r²SCAN gives NaLaTe₂ in R3̄m a magnetization M of 0.00 μB per atom. HSE06+D3 predicts that HgAs₂ in P6₃/mmc has a magnetization M of 0.00 μB per atom. r²SCAN+rVV10 gives MgIn₂S₄ in P3̄m1 a magnetization M of 0.00 μB per atom. r²SCAN gives Zn₃SeO₆ in R3 a magnetization M of 0.00 μB per atom. DFT-LDA gives B2 CoGa in Pm-3m (on the lattice of CoAl) a magnetization M of 0.00 μB per atom. r²SCAN predicts that TiSCl in I-4m2 has a magnetization M of 0.00 μB per atom. r²SCAN predicts that Ag₂TaSbO₆ in R3̄ has a magnetization M of 0.00 μB per atom. r²SCAN predicts that Tl2BiInS4 in P2/m has a magnetization M of 0.00 μB per atom.